Computed values

With r²SCAN+U, we obtain for rhombohedral Cs2RbPu3F12 in No. 166 an energy above hull of 134 meV/atom and a density of 5.01 g/cm³.

Calculations on triclinic C2H18N8O8P2 in No. 2 with HSE06 yield a computed least direct gap of 6.88 eV and a computed band gap with spin-orbit coupling of 6.73 eV.